DFT results

| Crystal | Space group | Theory | Result | measured |
|---|---|---|---|---|
| SrNi2Zn | R-3m, no. 166 | r2SCAN meta-GGA | absolute value of eQV_zz/h at the nickel nucleus 11.5 MHz; maximum nickel nuclear quadrupole resonance (NQR) frequency 5.75 MHz; zinc electric field gradient (Vzz) 8.39 ×10²¹ V/m²; Zn quadrupolar asymmetry parameter ηQ 0.00; absolute value of eQV_zz/h at the zinc nucleus 24.8 MHz; maximum zinc nuclear quadrupole resonance (NQR) frequency 7.43 MHz | - |
| bromellite (beryllium oxide) | - | r2SCAN meta-GGA | bulk/shear modulus ratio 1.35; longitudinal sound velocity 12.2 km/s; sound velocity vT (shear mode) 7.42 km/s; average speed of sound 8.20 km/s; θD 1285 K; minimum phonon thermal conductivity 4.2 W/(m K) | longitudinal speed of sound 11.5 km/s (density 2.84 g/cm3, not fully dense), transverse speed of sound 7.279 km/s (wurtzite, 298 K, Hill average of single-crystal elastic constants, ultrasonic pulse), Debye temperature 1173 K |